First-principles data

r2SCAN with spin–orbit coupling gives electrons as charge carriers in Th₃Sb₄ in #220 (remark: The undoped crystal's own electrons and holes change the coefficient by 10 μV/K or more up to 10¹⁹ per cm³ at 300 K, up to 10²⁰ at 600 K and up to 10²⁰ at 900 K, and the second set's often at heavier doping and lower temperature too. Those values, of which some even have their sign reversed, hang on the gap, and on giving electrons and holes the same relaxation time. r2SCAN usually makes a gap too narrow. HSE06 gives these bands a gap of 0.07 eV) a maximum S²σ/τ at 300 K of 4.3 ×10¹⁰ W/(m K² s), a maximum S²σ/τ at 600 K of 14 ×10¹⁰ W/(m K² s) and a maximum S²σ/τ at 900 K of 29 ×10¹⁰ W/(m K² s).

PET-OMat-S (machine-learned potential) gives the (001) FePdSb₄ surface in #14 (9.6 Å film) a surface energy γ of 0.31 J m-2.

WC gives InTi₃Bi₅ in #191 (remark: doubtful) a density of states within about 0.2 eV of the Fermi energy of 0.775 states/eV per atom.

r2SCAN gives the (101) chalcopyrite zinc tin arsenide surface (remark: may be polar) a surface energy γ of 0.80 J m-2.

r2SCAN gives Zr3O3N2 in Cm (remark: signs depend on the cell's orientation) a clamped-ion electro-optic coefficient r23 of -0.43 pm/V, a clamped-ion electro-optic coefficient r53 of 0.85 pm/V, a clamped-ion electro-optic coefficient r31 of 0.83 pm/V, a clamped-ion electro-optic coefficient r62 of -0.56 pm/V, a clamped-ion electro-optic coefficient r11 of -0.44 pm/V and a clamped-ion electro-optic coefficient r42 of -0.46 pm/V.

r2SCAN+rVV10 predicts that SrB2Se6 in Cmce has an elastic stiffness constant C44 of 6.9 GPa, an elastic stiffness constant C55 of 6.7 GPa and an elastic stiffness constant C66 of 32.1 GPa.

HSE06 predicts that Li₄NpS₅ in #87 has a calculated direct band gap of 1.61 eV.

r2SCAN+D4+SOC predicts that KTlS₃ in #36 (+2.25% shear strain between [001] and [010]) has an energy relative to the unstrained structure of 0.379 meV per atom and a shear stress of 0.205 GPa.